First-principles data

Formula, Space group, Theory, Remark, Result
orthorhombic intermetallic La₂In, Pnma, DFT-r2SCAN, -, cell volume 396.4 Å³; number of formula units Z 4; volume per atom 33.03 Å³
cubic intermetallic Cu₃Ni, Pm3̄m, DFT-r2SCAN, -, volume of the unit cell 44.64 Å³; number of atoms in the cell 4; volume per atom 11.16 Å³
monoclinic Sn₃SeTe₂, C2/m, N12, -, unit cell volume (12 atoms) 357.9 Å³
monoclinic C₁₆H₂₄F₄CuN₂, C2, HSE06+D3, -, volume of the unit cell (94 atoms) 823.4 Å³
Li4MgSi, P-3m1, DFT-r2SCAN, -, cell volume V 198.6 Å³; number of formula units Z 2; volume per atom 16.55 Å³
orthorhombic Tl₂CdBr₂Cl₂, Ama2, r²SCAN+rVV10, -, cell volume 870.5 Å³; number of atoms in the cell 28
trigonal Ca₃S₂Te, P3̄m1, r²SCAN+D4, -, unit-cell volume (Z = 1) 155.1 Å³; volume per atom 25.85 Å³
tetragonal Mg₄Ni₂PtO₈ (magnesium nickel platinum oxide), I4/mmm, DFT-r2SCAN, -, volume of the conventional unit cell (Z = 2) 298.8 Å³; volume per atom 9.960 Å³
tetragonal Nb₂VC₃ (niobium vanadium carbide), P4/mmm, r²SCAN+SOC, -, unit cell volume (12 atoms) 127.1 Å³
monoclinic Mg₃Zn₂O₅ (magnesium zinc oxide), C2/m, rigid-ion Morse (force field), -, volume of the conventional unit cell (20 atoms) 186.7 Å³; volume per atom 9.335 Å³
trigonal Ba₂TiMnSe₆ (barium titanium manganese selenide), P3̄m1, DFT-HSE06, not the ground state, cell volume V (Z = 1) 261.3 Å³
hexagonal LaPtAs (lanthanum platinum arsenide), P6̄m2, DFT-r2SCAN, -, volume of the unit cell (Z = 1) 67.74 Å³
orthorhombic K₂AuNbO₄ (potassium gold niobium oxide), Amm2, r²SCAN+rVV10, -, unit cell volume (16 atoms) 252.0 Å³
monoclinic GaSc₂InN₄ (gallium scandium indium nitride), P2/m, MACE-MPA-0 (machine-learned potential), -, unit-cell volume (8 atoms) 90.97 Å³
rhombohedral Rb₄CdP₂ (rubidium cadmium phosphide), R3̄m, optB88-vdW, -, "volume of the unit cell (hexagonal axes, 21 atoms) 831.3 Å³; volume per atom 39.58 Å³"
orthorhombic intermetallic WCo, Pmma, DFT (LDA), -, unit cell volume (Z = 2) 49.62 Å³
tetragonal NaMgAs (sodium magnesium arsenide), P4/nmm, MACE-MPA-0 (machine-learned potential), -, volume of the conventional unit cell (6 atoms) 139.5 Å³
monoclinic CsGeF₃, P2₁/m, DFT-PBEsol, -, unit cell volume (Z = 2) 223.9 Å³; volume per atom 22.39 Å³
Au2In2SnSb, Amm2, DFT-r2SCAN, -, volume of the unit cell 596.4 Å³; number of atoms in the cell 24
orthorhombic InGe₃P, Imm2, r²SCAN+rVV10, -, volume of the unit cell 475.6 Å³; number of formula units Z 4
Sr2TaZrO6, R-3, MACE-MPA-0 (machine-learned potential), -, "volume of the conventional unit cell (hexagonal axes, Z = 3) 415.7 Å³"
C49 zirconium disilicide, -, DFT-PBEsol, -, cell volume V 196.0 Å³; number of atoms in the cell 12
cubic manganese aluminum, Pm3̄m, MACE-MPA-0 (machine-learned potential), -, unit cell volume 26.20 Å³; number of formula units Z 1
rhombohedral AgBiPCl, R3m, rev-vdW-DF2, -, "unit-cell volume (hexagonal axes, 12 atoms) 282.4 Å³; volume per atom 23.54 Å³"
monoclinic Na₂AgIn₃S₆ (sodium silver indium sulfide), C2/m, PET-OMat-S (machine-learned potential), -, unit-cell volume (24 atoms) 507.6 Å³
cubic intermetallic Ca₄Fe, Pm3̄m, DFT-HSE06, -, volume of the conventional unit cell (Z = 1) 189.8 Å³
rhombohedral Sr₃Sc₄O₉ (strontium scandium oxide), R3, DFT-r2SCAN, -, "volume of the conventional unit cell (hexagonal axes, Z = 3) 657.4 Å³; volume per atom 13.70 Å³"
triclinic C₃₂H₃₆N₈O₂Tl₂, P1̄, r²SCAN+rVV10, -, unit cell volume (80 atoms) 761.6 Å³; volume per atom 9.520 Å³
tetragonal Li₂ZnCdAs₂ (lithium zinc cadmium arsenide), P4̄m2, DFT (LDA), -, unit-cell volume 107.1 Å³; number of formula units Z 1; volume per atom 17.85 Å³
hexagonal TaReSi (tantalum rhenium silicide), P6̄2m, TPSS, -, conventional cell volume 132.9 Å³; number of atoms in the cell 9
monoclinic TaNb₃B₂C₂, Cm, N12, -, cell volume (16 atoms) 171.6 Å³
rhombohedral TaNb₃C₃ (tantalum niobium carbide), R3m, DFT-HSE06, -, unit cell volume (hexagonal axes) 257.3 Å³; number of atoms in the cell 21